Simulation summary

Compound & Space group & Case & Theory & Remark & Result & experiment \\
\hline
Zn$_2$GaPN$_4$ & I-4 & V$_{\mathrm{Zn}}$, 2c lattice site at (0, 0.5, 0.25) in reduced coordinates & HSE06 & - & (-/2-) CTL above the VBM 1.27 eV; (-/2-) CTL below the CBM 2.61 eV & - \\
Pa$_2$NpO$_7$ & R-3m & - & r2SCAN & - & effective mass of holes in the a–b plane 7.5 mₑ & - \\
NpHTeI & R3m & - & r2SCAN+rVV10 & - & tellurium 5s band centre (filled states only, Fermi level at zero) -10.02 eV; number of electrons in occupied 5p states per Te atom 4.1; tellurium 5p band centre (filled states only, Fermi level at zero) -1.46 eV; number of electrons in occupied 5p states per I atom 5.0; iodine 5p band centre (filled states only, Fermi level at zero) -2.53 eV & - \\
Ti$_2$Pd$_2$Zn$_3$ & C2/m & - & r2SCAN & - & unscreened plasma energy of the conduction electrons 2.57 eV; lowest plasmon excitation energy 13.09 eV; plasmonic figure of merit −ε′/ε″ at 633 nm 0.08; solar absorptance at zero transmittance 45 %; T$_{lum}$ (film thickness 10 nm) 26 %; width of the energy range where the principal components of Re ε differ in sign 0.00 eV & - \\
CrBr$_2$F$_2$ & Cmmm & - & r2SCAN+U+rVV10 & - & E$_{hull}$ 119 meV/atom; calculated density 4.25 g/cc & - \\
MnSO4 & Pmn21 & at 600 K & r2SCAN+U & - & lattice thermal conductivity κ$_L$ in the a direction 1.7 W m-1 K-1; κ$_{lat}$ (b axis) 1.5 W m-1 K-1; lattice thermal conductivity along [001] 1.7 W m-1 K-1 & - \\
CaSn3Se4 & Cmmm & - & PET-OMat-S (machine-learned potential) & - & bulk modulus B$_0$ 48 GPa & - \\
Cs$_2$HgCdBr$_6$ & P2$_1$/c & - & r2SCAN+rVV10 & - & E$_{hull}$ 21 meV/atom; cohesive energy E$_c$ 2.57 eV/atom; calculated density 5.20 g/cc; spin-orbit-corrected formation energy per atom -1.316 eV/atom & - \\
Mg$_2$CoRh$_9$ & P4/mmm & - & r2SCAN & - & Bader partial charge averaged over Mg sites 1.62 e; Bader partial charge averaged over Co sites 0.51 e; Bader partial charge averaged over Rh sites -0.42 e & - \\
Mg2HgCdTe4 & P3m1 & - & HSE06 & - & volume per atom 34.5 Å³ per atom & - \\
Ba4Fe4(PO4)(SO4)7 & P1 & - & r2SCAN+U & - & volume per atom 13.6 Å³ per atom & - \\
Mo$_2$CoNi & Pmm2 & - & r2SCAN & - & magnetic moment per atom 0.00 Bohr magnetons per atom & - \\
Ag$_2$Bi$_2$SeS$_3$ & Imm2 & - & r2SCAN & - & hole effective mass along [100] 0.36 mₑ; hole effective mass along the b axis 0.46 mₑ; hole mass parallel to the c-axis 3.4 mₑ & - \\
Pu$_3$PtIn$_3$Ge$_2$ & P-62m & - & r2SCAN & - & number of electrons in occupied 4p states per Ge atom 2.7; germanium 4p band centre (filled states only, Fermi level at zero) -2.69 eV & - \\
rocksalt BaSe & Fm-3m & - & PBE0 & - & highest zone-centre mode frequency (LO/TO splitting included) 172 cm^-1; LO phonon frequency at Γ 172 cm^-1 & zone-centre LO phonon = 156 cm⁻¹ \\
LiNbO$_3$ & C2/m & - & r2SCAN & - & VB1–VB2 splitting 0.16 eV & - \\
LiRu$_2$Si (311) & Fm-3m & - & r2SCAN & - & workfunction 3.44 eV & - \\
SmAgPb & P6$_3$mc & - & PBEsol & - & volume per atom 25.5 Å³ per atom & - \\
beta-NaAlO$_2$ & - & - & r2SCAN & - & powder d$_{eff}$ 0.25 pm/V; maximum second-order NLO coefficient d for co-polarized fundamental and SH waves 0.54 pm/V; Miller δ 0.075 pm/V & - \\
Co3Ge & Fm-3m & - & r2SCAN & - & avg. Bader vol. (Co) 10.8 Å³; avg. Bader vol. (Ge) 12.9 Å³ & - \\
CuAs$_2$O$_6$ & P-1 & - & SevenNet-l3i5 (machine-learned potential) & without LO-TO splitting & highest phonon wavenumber at q = 0 (without LO–TO splitting) 797 cm^-1 & - \\
1:2 ordered perovskite Ba$_3$MgTa$_2$O$_9$ & - & - & B3LYP & - & theoretical band gap 5.21 eV & - \\
Tl$_3$CdBr$_6$ & P2$_1$/c & - & r2SCAN+rVV10 & - & principal EFG component V$_{zz}$ at the Cd site 1.45 ×10²¹ V/m²; η$_Q$(Cd) 0.56 & - \\
Tl31Bi(P2O7)8 & P1 & - & HSE06 & - & theoretical E$_{gap}$ with SO coupling 1.75 eV & - \\